Simulation summary

crystal & space group & system & theory & remark & result & experiment \\
\hline
rock-salt TiN & Fm-3m & - & rev-vdW-DF2 & - & elastic stiffness coefficient c33 622 GPa; elastic stiffness coefficient c44 167 GPa; elastic stiffness coefficient c66 167 GPa & C44 163 GPa (cubic) \\
Ga5As3Te3 & Cm, #8 & - & r2SCAN & - & E_f -0.4 eV atom⁻¹ & - \\
Y6Rh2Sn & Immm, #71 & - & r2SCAN & - & imaginary part of the dielectric constant due to interband transitions at 0.5 eV 55; imaginary part of the dielectric constant due to interband transitions at 0.75 eV 42; imaginary part of the dielectric constant due to interband transitions at 1 eV 33; imaginary part of the dielectric constant due to interband transitions at 1.25 eV 28; imaginary part of the dielectric constant due to interband transitions at 1.5 eV 23; imaginary part of the dielectric constant due to interband transitions at 2 eV 19 & - \\
K2Ag2US4 & C2/m, #12 & - & r2SCAN & - & opposite-spin valence band edge below the VBM 0.80 eV; opposite-spin conduction band edge above the CBM 0.76 eV & - \\
La3SnS2 & Immm & - & r2SCAN+rVV10 & - & elastic shear modulus 37.8 GPa; Young's modulus of elasticity 95.7 GPa; Poisson's ratio ν 0.26; crystallographic density D_x 5.78 g/cm^3; bulk modulus 67.7 GPa; universal elastic anisotropy index 1.7 & - \\
Bi2CoPdO6 & P2_1/c, #14 & - & r2SCAN+U & - & net magnetization 0.0 Bohr magnetons per atom & - \\
RbLaW2O8 & C2/m, #12 & - & r2SCAN & - & Rb 4p orbital occupancy per atom 6.0; occupied Rb 4p band center relative to the valence band maximum -8.30 eV; La 5d orbital occupancy per atom 1.0; occupied La 5d band center relative to the valence band maximum -2.80 eV; La 4f orbital occupancy per atom 0.2; occupied La 4f band center relative to the valence band maximum -1.76 eV & - \\
wurtzite AlN & - & antisite N on the Al sublattice (N(Al)) & DD-RSH-CAM & - & E_ZPL (electron capture, initial charge 0) 3.24 eV; E_rel (e⁻ capture at q = 0) 2.82 eV; mean phonon energy E_ph for capture of an electron by the 0 charge state 35 meV; S (Huang–Rhys, lower bound) for e⁻ capture at q = 0 81.2; classical barrier for nonradiative electron capture in the 0 charge state 0.02 eV & - \\
RbLiGa2S4 & I-4 & - & r2SCAN & - & softest optical mode frequency at q = 0 (negative if unstable) 63.69 1/cm; ε_∞ (isotropic average) 4.461; direction-averaged n(0) 2.112; birefringence (n_e − n_o) -0.061 & - \\
YAsTe & Pnma, #62 & - & r2SCAN+rVV10 & - & energy above hull (E_hull) 0.0 meV per atom; cohesive energy of the solid 4.69 eV atom⁻¹; crystallographic density D_x 6.42 g/cm^3; formation energy E_f calculated with spin–orbit coupling (SOC) -1.386 eV atom⁻¹ & - \\
KTlSeO3 & P-3m1, #164 & - & r2SCAN & - & energy above hull (E_hull) 6 meV per atom; cohesive energy of the solid 3.58 eV atom⁻¹; crystallographic density D_x 5.25 g/cm^3; formation energy E_f calculated with spin–orbit coupling (SOC) -1.222 eV atom⁻¹ & - \\
SbP & P-1 & neutral O interstitial, 36-atom cell, Sb-rich & SevenNet-l3i5 (machine-learned potential) & doubtful: it includes the strain energy of another functional's geometry & ΔE_f -1.8 eV & - \\